Calculated properties

Mg5Ni in Pmma
functional: r²SCAN
cell volume V (12 atoms): 238.1 Å³

NbCr2C2 in R-3m
functional: r²SCAN
unit cell volume (hexagonal axes, Z = 3): 157.4 Å³

Th2Sb2AsS in #129
functional: r²SCAN+rVV10
cell volume V (Z = 2): 308.4 Å³

Au3SrGe in #129
functional: GGA-PBE
volume of the conventional unit cell (Z = 2): 228.2 Å³

Ta2K3AsSe11 in #9
functional: revPBE+D3
volume of the unit cell: 1786 Å³
number of formula units Z: 4

Sn7PbO12 in P1
functional: r²SCAN+rVV10
unit-cell volume (20 atoms): 283.3 Å³

stishovite (SiO2) in #136
functional: WC
unit-cell volume: 47.46 Å³
number of atoms in the cell: 6

HfLi2Se3 in #12
functional: r²SCAN+rVV10
cell volume (Z = 4): 483.8 Å³

β-PbO2 in P42/mnm
functional: MACE-MPA-0 (machine-learned potential)
conventional cell volume: 89.19 Å³
number of atoms in the cell: 6

WV2Si6 in #21
functional: r²SCAN
conventional cell volume: 230.6 Å³
number of atoms in the cell: 18

ordered Sc0.6Ga0.4N in #166
functional: BEEF-vdW
volume of the unit cell (hexagonal axes): 325.6 Å³
number of atoms in the cell: 30

CuNd2CsSe4 in #63
functional: HSE06
unit cell volume (32 atoms): 939.2 Å³

SnZrPbBaO6 in #216
functional: GGA-PBEsol
cell volume V: 564.1 Å³
number of formula units Z: 4
volume per atom: 14.10 Å³

Cu4PtNb in #216
functional: GGA-PBEsol
unit-cell volume (24 atoms): 304.2 Å³

ordered Si0.625Ge0.375 in #215
functional: GGA-PBE
conventional cell volume (8 atoms): 173.4 Å³
volume per atom: 21.68 Å³

monoclinic TaInO4
functional: r²SCANh
volume of the unit cell: 144.0 Å³
number of formula units Z: 2

CuZn3Ga in Cmcm
functional: PET-OMAD-S (machine-learned potential)
unit cell volume: 282.7 Å³
number of atoms in the cell: 20

TiZnNa2O4 in #13
functional: r²SCAN
volume of the conventional unit cell (16 atoms): 170.1 Å³

SnRh2U in #139
functional: r²SCAN
unit-cell volume: 149.8 Å³
number of atoms in the cell: 8

Ta2Ti3Ir in R-3m
functional: HSE06
unit cell volume (hexagonal axes): 299.0 Å³
number of atoms in the cell: 18
volume per atom: 16.61 Å³

TaSe4 in #124
functional: PET-OMAD-S (machine-learned potential)
cell volume V: 220.1 Å³
number of formula units Z: 2

Ru4V3Sc in #123
functional: r²SCAN
volume of the conventional unit cell (Z = 1): 112.3 Å³

Hf2Nb4B4C in C2
functional: PET-OMat-S (machine-learned potential)
unit cell volume: 300.4 Å³
number of formula units Z: 2
volume per atom: 13.65 Å³

Ti4PdCu in Cmmm
functional: r²SCAN
volume of the unit cell: 187.8 Å³
number of formula units Z: 2